First-principles data

With GGA-PBEsol, we obtain for the Mg-Lu-Cu compound MgLuCu2 (Fm-3m, no. 225) a cell volume V of 269.4 Å³ and a number of formula units Z of 4.

Calculations on the nickel hafnium bromide NiHfBr6 (P-31c, no. 163) with r²SCAN+U+rVV10 yield a cell volume V (Z = 2) of 454.1 Å³ and a volume per atom of 28.38 Å³.

With r²SCAN, we obtain for the magnesium nickel arsenide Mg2Ni3As (R-3m, no. 166) a cell volume V (hexagonal axes) of 241.6 Å³ and a number of atoms in the cell of 18.

With PET-OMAD-S (machine-learned potential), we obtain for Pt4AsP6N (P1, no. 1) a cell volume V of 180.8 Å³ and a number of formula units Z of 1.